Within r2SCAN, cobalt technetium oxide (CoTcO₃) (R-3, no. 148) is found to have a conventional cell volume (hexagonal axes, 30 atoms) of 315.0 Å³.
Within r2SCAN, KZrO2 (R-3m) is found to have a unit cell volume (hexagonal axes, Z = 3) of 169.6 Å³ and a volume per atom of 14.13 Å³.
Within optPBE-vdW, Al₅P₂AsBi₂ (C2, no. 5) is found to have a cell volume V of 515.2 Å³, a number of formula units Z of 2 and a volume per atom of 25.76 Å³.
AgI (Fm-3m) was studied in r2SCAN+D3(BJ), where its volume of the conventional unit cell (Z = 4) equals 223.9 Å³.